Calculated properties

crystal & symmetry & case & functional & remark & adsorption energy of H by r2SCAN [eV] \\
\hline
YPt$_{6}$O$_{8}$ & Pm-3 & slab: large & r2SCAN meta-GGA & −1.19 eV and −1.10 eV on other faces & -1.95 \\